Simulation summary

At the DFT-r2SCAN level, InGeF7 (P21) shows a stiffness coefficient c44 of 48.6 GPa, a stiffness coefficient c55 of 15.7 GPa, a stiffness coefficient c66 of 87.1 GPa, a stiffness coefficient c15 of 4.8 GPa, a stiffness coefficient c25 of 4.2 GPa and a stiffness coefficient c35 of 16.5 GPa.

According to DFT-r2SCAN, AlCo4Ti (F-43m) has an electron occupation of the 3d subshell per titanium atom of 2.9, an occupied Ti 3d band centre relative to E_F of -2.40 eV, an electron occupation of the 3d subshell per cobalt atom of 7.8, an occupied Co 3d band centre relative to E_F of -2.85 eV, an electron occupation of the 3p subshell per aluminum atom of 2.7 and an occupied Al 3p band centre relative to E_F of -3.95 eV.

According to r²SCAN+D3(BJ)-ATM, MgBaOS (P63mc) (with the lattice vectors of BaCdOS) (remark: without LO-TO splitting) has a highest optical phonon frequency at Γ of 631 cm^-1.

According to HSE06+SOC, holes in PbZrO3 (Imma) has a maximum power factor per unit relaxation time (PF/τ) for Seebeck magnitudes ≥ 100 μV/K at 300 K of 7.5 ×10¹⁰ W/(m K² s).

At the r²SCAN with HSE06 band edges level, interstitial Ba in BaLa2O4 (Fd-3m) (in the growth that favours it most) (remark: further charges may be stable) shows a formation energy ΔE_f with the Fermi level at the center of the bandgap of -0.05 eV.

According to DFT-r2SCAN, U3O10H2 (P-1) has an E_hull of 0.0 meV/atom, a cohesive energy E_c of 6.10 eV atom⁻¹, a calculated density of 6.72 g/cm3 and a formation energy per atom including spin-orbit coupling of -2.830 eV atom⁻¹.

At the DFT-HSE06 level, Bi3O4Br (Pnna) shows an electronic contribution to the dielectric constant of 4.97, a refr. index of 2.23, a linear birefringence of 0.051, a below-bandgap Fresnel reflectance of 0.145 and an electronic polarizability α_e of 21.6 Å³ per formula unit.

At the r²SCAN with HSE06 band edges level, an interstitial H atom in Cd4OS3 (Pmn21) (defect formation energy minimized over growth conditions) shows a formation energy at the VBM for charge state +1 of -0.74 eV and a formation energy at the VBM for charge state 0 of 1.00 eV.

At the DFT-HSE06 level, Hf substituting for Ti (site 1 of 2) in AlTi4SiC2 (P-6m2) (1 out of 16) shows a ΔE_sub of 0.35 eV.

At the r²SCAN with HSE06 band edges level, S vacancy in Lu5GaS9 (P-1) (site 2i at 0.09 0.98 0.81, in the growth that favours it most) (remark: further charges may be stable) shows a formation energy ΔE_f with the Fermi level at the center of the bandgap of 2.66 eV.

According to r²SCAN+rVV10, UDySe4 (C2/m) has a hole effective mass at 5 degrees from the crystallographic c direction of 0.55 mₑ, a b-axis hole effective mass of 1.8 mₑ and a hole mass 5° off the bc-plane normal of 2.8 mₑ.

At the r²SCAN+SOC level, mobile electrons in GeOSe (P21/c) shows an absolute Seebeck coefficient S(T = 600 K) at doping level N = 1e+18 cm⁻³ of -521 μV K⁻¹, an absolute Seebeck coefficient S(T = 600 K) at doping level N = 1e+19 cm⁻³ of -327 μV K⁻¹, an absolute Seebeck coefficient S(T = 600 K) at doping level N = 1e+20 cm⁻³ of -154 μV K⁻¹ and an absolute Seebeck coefficient S(T = 600 K) at doping level N = 1e+21 cm⁻³ of -47 μV K⁻¹.

At the r²SCAN+rVV10 level, HfO2(010) (Pbca)/cubic GaP(110) shows a work of separation W_sep of 1.51 J/m2, a shortest interfacial contact distance of 1.93 Å and an interfacial dipole shift of -0.52 eV.

At the DFT-r2SCAN level, LaPdAl11 (C2/m) (remark: metallic, and in good metals electrons carry most of the heat) shows a B/G ratio of 2.25, a longitudinal wave speed c_L of 5.99 km s⁻¹, a speed of sound (transverse waves) of 3.16 km s⁻¹, a Debye velocity of 3.53 km s⁻¹, a T_D of 406 K and a minimum phonon thermal conductivity of 1.0 W/(m K).

According to r²SCAN with HSE06 band edges, Mg substituting for La in alpha-W2La2O9 (site multiplicity 2, Wyckoff letter i, coordinates 0.34, 0.85, 0.74) (remark: further charges may be stable) has a number of unpaired electrons in the +3 charge state of 0.00, a number of unpaired electrons in the +1 charge state of 0.00, a number of unpaired electrons in the 0 charge state of 1 and a number of unpaired electrons in the -1 charge state of 0.00.

According to DFT-r2SCAN, MgSn2Pb2Te5 (R3m) has a calculated lowest direct bandgap of 0.667 eV.